First-principles data

Q: What does r2SCAN+U give for V2Be2Hg2F13 (P-1)?
A: The calculated energy gap is 0.2 eV.